Simulation summary

Formula & Symmetry & Theory & Remark & Result \\
\hline
B1 Ca1 Os1 & P4/nmm & DFT (r2SCAN) & - & unit cell volume (Z = 2) 130.3 Å³ \\
AlB3N4 & Imm2 & GFN1-xTB (tight binding) & doubtful: it relaxed to a cell whose proportions differ from the given one's by over 8% & cell volume V (Z = 2) 184.1 Å³ \\
Al3InP4 & P-43m & WC & - & unit cell volume 175.2 Å³; number of atoms in the cell 8 \\
Ga1 N5 Si1 Ti2 & I4$_1$/amd & DFT (r2SCAN) & - & conventional cell volume 1483 Å³; number of atoms in the cell 144 \\
In1 Pd3 & R$\bar{3}$m & DFT (r2SCAN) & - & volume of the unit cell (hexagonal axes) 191.9 Å³; number of formula units Z 3 \\
tin carbide & P6$_3$/mmc & optB86b-vdW & - & cell volume 90.75 Å³; number of atoms in the cell 4 \\
Bi4Te3SeS2 & Cm & HSE06+D3 & - & volume of the conventional unit cell 615.0 Å³; number of formula units Z 2 \\
As3 Be2 P1 Pb2 & C2 & DFT (r2SCAN) & - & volume of the conventional unit cell 363.8 Å³; number of formula units Z 2 \\
Bi1 Mg2 O6 V1 & Cmcm & DFT (r2SCAN) & - & unit cell volume 528.8 Å³; number of formula units Z 4 \\
lithium hexafluoroantimonate & P312 & DFT (PBE) & - & volume of the conventional unit cell 107.0 Å³; number of atoms in the cell 8; volume per atom 13.37 Å³ \\
titanium disulfide & P$\bar{3}$m1 & PBE+D3(BJ) & - & unit cell volume 53.76 Å³; number of atoms in the cell 3 \\
Ca5 Mg1 Se6 & P$\bar{6}$2m & SG4 & - & volume of the conventional unit cell 359.6 Å³; number of atoms in the cell 12 \\